Calculated properties

Q: What does HSE12 give for Lu8Si5C in I-4?
A: The cell volume V is 604.1 Å³, the number of atoms in the cell is 28 and the volume per atom is 21.57 Å³.

Q: What does rev-vdW-DF2 give for AsGaSe2Te in Cm?
A: The volume of the unit cell (20 atoms) is 486.7 Å³.